Computed values

- Ge(TeO3)2 in P21/c: DFT-HSE06 computed least direct gap 5.45 eV, computed band gap with spin-orbit coupling 5.30 eV, computed least direct gap with spin-orbit coupling 5.38 eV
- CuPdZr2F11 in C2/m: DFT-HSE06 computed least direct gap 0.44 eV
- Y2ZrS5 in Pnma: DFT-r2SCAN computed least direct gap 1.57 eV
- KCeVWO6 in Cm: DFT-HSE06 computed least direct gap 1.43 eV
- AcCuOS in P4/nmm: DFT-HSE06 computed least direct gap 2.82 eV, computed band gap with spin-orbit coupling 2.78 eV, computed least direct gap with spin-orbit coupling 2.78 eV
- Sr2TaVO6 in I4/m: r2SCAN+U computed least direct gap 0.84 eV
- Li2Sr2Al(PO4)3 in P21/c: DFT-HSE06 computed least direct gap 7.42 eV, computed band gap with spin-orbit coupling 7.42 eV
- Li4Ba2SrP4 in Immm: DFT-HSE06 computed least direct gap 1.22 eV, computed band gap with spin-orbit coupling 1.09 eV
- C13H17ClN4O4 in P21: DFT-HSE06 computed least direct gap 4.56 eV, computed band gap with spin-orbit coupling 4.38 eV
- Cu2ZnSiSe4 in I-42m: DFT-HSE06 computed least direct gap 1.57 eV, computed band gap with spin-orbit coupling 1.53 eV [expt.: Cu2ZnSiSe4 (wurtz-stannite, Pmn21): smallest direct gap = 2.35 eV (300 K), band gap = 2.2 eV (indirect, E parallel to c, extrapolated to 0 K)]
- CaGeTe2 in Pm: DFT-HSE06 computed least direct gap 1.39 eV
- zinc-blende AlP: DFT-PBEsol computed least direct gap 3.14 eV [expt.: smallest direct gap = 3.6 eV (298 K)]
- ordered Hg0.4Cd0.4Zn0.2Se in I-4m2: r2SCAN+rVV10 computed least direct gap 0.28 eV, computed band gap with spin-orbit coupling 0.19 eV
- Sr3Sc4O9 in R3: DFT-HSE06 computed least direct gap 5.11 eV
- ReTe2 in P-1: GW (G0W0@r2SCAN) computed least direct gap 1.20 eV, quasiparticle weight at valence top 0.77, quasiparticle weight at conduction bottom 0.76, computed band gap with spin-orbit coupling 0.91 eV, computed least direct gap with spin-orbit coupling 1.13 eV
- C15H12O4 in P21: DFT-HSE06 computed least direct gap 2.78 eV, computed band gap with spin-orbit coupling 2.78 eV